DFT results

formula, space group, theory, result
triclinic ordered GaSbTe0.5S1.5Se, P1, GGA-PBEsol, conventional cell volume 277.1 Å³; number of atoms in the cell 10
Ba-I, -, PBE+D3(BJ), unit cell volume 123.6 Å³; number of atoms in the cell 2; volume per atom 61.79 Å³